First-principles data

r2SCAN+U gives FeIrO4 in Cmmm a volume of the conventional unit cell (Z = 2) of 127.3 Å³.
r2SCAN gives SiSn in Pmma a unit-cell volume of 107.8 Å³ and a number of formula units Z of 2.
PET-MAD-S 1.6 (machine-learned potential) predicts that La3SbBiAs in C2/c has a volume of the conventional unit cell of 806.9 Å³ and a number of atoms in the cell of 24.
r2SCAN gives ZnP2O6 in I-42m a volume of the conventional unit cell (36 atoms) of 670.7 Å³.
r2SCAN predicts that CaZnAl3 in I-4m2 has a conventional cell volume of 201.7 Å³ and a number of formula units Z of 2.
r2SCAN predicts that CaZn(SCN)4 in P-1 has a cell volume V of 284.5 Å³ and a number of formula units Z of 1.
r2SCAN+rVV10 gives SnP2S6 in R3 a conventional cell volume (hexagonal axes, Z = 3) of 610.7 Å³.
r2SCAN gives BiNbO4 in C2/c a unit cell volume of 316.1 Å³ and a number of atoms in the cell of 24.